r²SCAN gives the (1 0 0) surface of In4Sr in C2/m (outermost layer SrIn, subsurface In) an electron work function of 3.25 eV.

r²SCAN with HSE06's shift gives amorphous As15Ge8S68Te9 (remark: a learned potential made the glass) a RI at 1550 nm of 2.426.